First-principles data

Nb2Mo4Zn3C3 (C2/c) by DFT (r2SCAN) → average Bader volume per Nb atom 15.1 Å^3, average Bader volume per Mo atom 14.2 Å^3, average Bader volume per Zn atom 15.6 Å^3, average Bader volume per C atom 9.5 Å^3
Pd$_{3}$BaAs$_{2}$ (C2/m, No. 12) by DFT (r2SCAN) → Drude plasma energy ħΩ_p 2.91 eV, root mean square (RMS) electron velocity on the Fermi surface 3.71 ×10⁵ m/s, ρλ 22.7 ×10⁻¹⁶ Ω m², plasma frequency along the direction where it is lowest 2.26 eV, ω$_{p}$,max 3.68 eV, ρ$_{0λ}$ along the best axis 15.2 ×10⁻¹⁶ Ω m²
Na$_{2}$RbP (Pmmn, No. 59) by hybrid DFT (HSE06) → minimum optical phonon frequency ω$_{min}$ at the Γ point (imaginary modes negative) 51.39 cm⁻¹
Y$_{6}$Sr$_{7}$F$_{31}$ (R3, No. 146) by r²SCAN shifted to the HSE06 gap → direct absorption coefficient at 589 nm 0.00 per μm
cubic scandia (Ia-3, No. 206), magnesium incorporated on the scandium sublattice complexed with a vacancy on the scandium sublattice by PBE0 (remark: Mg_Sc–v_Sc(+2) can rearrange into a lower defect; the host may rearrange around Mg_Sc–v_Sc(+2); the host may rearrange around v_Sc(+2); a lower state of v_Sc(+2) may be missing) → binding energy E$_{b}$ (($\mathrm{Mg_{Sc}}$–$\mathrm{V_{Sc}}$)$^{••}$ formed from $\mathrm{Mg_{Sc}}^{×}$ + $\mathrm{V_{Sc}}^{••}$, energy released on pairing) 0.65 eV
titanium disulfide (0001) grown on cubic germanium telluride (100) by r²SCAN+rVV10 → ideal work of separation (W$_{sep}$) 0.424 J/m^2, shortest distance across the interface 2.50 angstrom, interface dipole 1.37 eV
GaAg$_{5}$Te$_{6}$ (C2/m, No. 12) by r²SCAN+rVV10 → main component V$_{zz}$ of the EFG tensor at Ga 3.05 ×10²¹ V/m², EFG asymmetry (Ga) 0.03, absolute value of eQV_zz/h at the gallium nucleus 12.6 MHz, highest ν$_{NQR}$(Ga) 6.31 MHz
Fm-3m CaO(100) on I41/a CaZnF4(001) by r²SCAN+rVV10 → ideal work of separation (W$_{sep}$) 0.890 J/m^2, shortest distance across the interface 1.95 angstrom, interface dipole -1.17 eV
K3LiNiO4 (C2/c) by r²SCAN+U → mean combined spin moment of each Ni atom and the polarization it induces 2 μ_B
Al$_{4}$NiPt$_{2}$Cu (Cmmm, No. 65) by PET-OMat-S (machine-learned potential) (remark: doubtful: it relaxed to a cell whose proportions differ from the given one's by over 8%) → minimum optical phonon frequency ω$_{min}$ at the Γ point (imaginary modes negative) 55.17 cm⁻¹
Bi$_{2}$Co$_{2}$NbSc (Pmn2$_{1}$, No. 31), p-type carriers by HSE06 + SOC → Seebeck coefficient S at T = 900 K and doping concentration 1e+18 cm⁻³ 452 μV/K, Seebeck coefficient S at T = 900 K and doping concentration 1e+19 cm⁻³ 480 μV/K, Seebeck coefficient S at T = 900 K and doping concentration 1e+20 cm⁻³ 292 μV/K, Seebeck coefficient S at T = 900 K and doping concentration 1e+21 cm⁻³ 137 μV/K
Rb3VTe3Se (R3m) by DFT (r2SCAN) → r2SCAN E$_{g}$ w/o SOC 0.93 eV
LaV2O6(IO3) (Pbcm), Mo on V's site, site 4d at 0.18 0.77 0.25 by r²SCAN with HSE06 band edges (remark: further charges may be stable) → ZPL (h⁺ capture at q = 0) 3.05 eV, Franck-Condon shift d$_{FC}$ for capture of a hole by a center of charge 0 0.69 eV, mean energy of the phonons coupled to hole capture by a centre of charge 0 80 meV, free-to-bound emission peak (radiative hole capture, initial q = 0) 2.36 eV
As$_{2}$Se$_{2}$S (C2/m, No. 12) by GW (G₀W₀@r²SCAN) → theoretical E$_{g}$ (direct) 1.24 eV, quasi-particle pole strength at the valence band top 0.75, spectral weight of the quasiparticle peak at the CBM 0.77, theoretical band gap including spin-orbit coupling 1.21 eV, theoretical minimum vertical band gap in the presence of SOC 1.21 eV [measured: As2Se2S (amorphous): optical gap = 1.62 eV (298 K, glass; edge at 15% transmission, 0.178 cm thick (absorption about 8 cm-1), optical transmission)]
AuKBaF$_{6}$ (C2, No. 5) by SevenNet-0 (machine-learned potential) → minimum optical phonon frequency ω$_{min}$ at the Γ point (imaginary modes negative) -36.79 cm⁻¹
In$_{4}$C$_{3}$PH$_{11}$F$_{12}$ (Cm, No. 8) by DFT (r2SCAN) → theoretical bandgap energy 2.9 eV
Sc$_{3}$PTe (P2$_{1}$/m, No. 11) by DFT (r2SCAN) → 3d orbital population per Sc atom (occupied states) 2.0, Sc 3d-band center vs. E$_{F}$ (occupied states) -2.04 eV, 3p orbital population per P atom (occupied states) 4.1, P 3p-band center vs. E$_{F}$ (occupied states) -3.68 eV, 5s orbital population per Te atom (occupied states) 1.7, Te 5s-band center vs. E$_{F}$ (occupied states) -12.69 eV
Zr2Ni2In (P42/mnm) by DFT (r2SCAN) → mean imaginary dielectric constant ε₂ due to interband transitions at wavelengths of 800 to 2500 nm 36
KAgAl2Cl8 (R-3) by r²SCAN+rVV10 → conduction-band effective mass 0.49 m₀
In4SnSb (P4/mmm) by DFT (PBEsol) → minimum optical phonon frequency ω$_{min}$ at the Γ point (imaginary modes negative) 24.64 cm⁻¹
ZnCdSi$_{2}$P$_{4}$ (I-4, No. 82), arsenic incorporated on the silicon sublattice, site 2b at 0 0 0.5, in the growth that favours it most by r²SCAN with HSE06 band edges → E$_{form}$ at the VBM (q = +1) 0.00 eV, E$_{form}$ at the VBM (q = 0) 1.59 eV, E$_{form}$ at the VBM (q = -1) 3.50 eV
zinc titanium nitride (Pna2$_{1}$, No. 33) by G₀W₀@r²SCAN, with spin-orbit coupling where it matters, at 300 K → DOS mass of holes m$_{dh}$ from G0W0 quasiparticle bands 5.68 m₀
Ag$_{3}$Mg$_{2}$Sr (Cmcm, No. 63) by DFT (r2SCAN) → Im ε$_{inter}$ at ħω = 3 eV 3.6, Im ε$_{inter}$ at ħω = 5 eV 3.1
CO2-III (Cmce), at 1 GPa by rVV10 → conduction-band effective mass 0.72 m₀